Formula & Symmetry & Functional & Result \\
\hline
zinc-blende aluminum arsenide & - & PET-MAD-S 1.6 (machine-learned potential) & unit cell volume (8 atoms) 183.4 Å³; volume per atom 22.92 Å³ \\
HgMgP4Sn2 & No. 82 & LDA & cell volume (16 atoms) 388.1 Å³; volume per atom 24.25 Å³ \\
kesterite Cu2ZnSnSe4 & I-4 & PW91 & unit cell volume 386.1 Å³; number of formula units Z 2 \\
Si4V3Zr2 & No. 14 & r²SCAN & unit cell volume (18 atoms) 267.7 Å³ \\
Cs4SSe3Te2 & No. 1 & r2SCAN+rVV10 & cell volume V 377.7 Å³; number of formula units Z 1 \\
In2SeS & Pmn21 & HSE06 & cell volume 215.6 Å³; number of formula units Z 2 \\
RhTi4Zr & No. 123 & r²SCAN & cell volume V (Z = 1) 103.8 Å³ \\
C3Mo2Ta2 & No. 12 & r²SCAN & volume of the unit cell 166.9 Å³; number of atoms in the cell 14 \\
Bi2STe2 & No. 8 & rev-vdW-DF2 & unit cell volume 634.2 Å³; number of formula units Z 4 \\
Ge4Ni2Rh2Y3 & No. 71 & PBE & volume of the conventional unit cell (22 atoms) 405.2 Å³ \\
beta-titanium & - & AM05 & unit cell volume (2 atoms) 33.52 Å³ \\
S3Se2SnSr4 & No. 44 & r²SCAN & unit-cell volume (20 atoms) 572.4 Å³ \\